Simulation summary

Rb2TlReO6 in Fm-3m by r²SCAN => unit cell volume (Z = 4) 571.2 Å³
Li2Pt2As in C2/c by r²SCAN => unit cell volume (Z = 4) 339.4 Å³
ScMo2N3 in Cm by r²SCAN => unit cell volume 250.3 Å³, number of atoms in the cell 24
WPt3In2 in P4/mmm by r²SCAN => unit cell volume 100.7 Å³, number of atoms in the cell 6, volume per atom 16.79 Å³
Na3N in Pm-3m by r²SCAN => unit cell volume 104.4 Å³, number of formula units Z 1
Ca3Sn in Pm-3m by r²SCAN => unit cell volume 124.8 Å³, number of atoms in the cell 4, volume per atom 31.21 Å³
Al2SbP in P-4m2 by PET-MAD-S 1.6 (machine-learned potential) => unit cell volume 98.89 Å³, number of atoms in the cell 4
NdPO4 (neodymium(III) phosphate) in P21/c by r²SCAN => unit cell volume (24 atoms) 294.2 Å³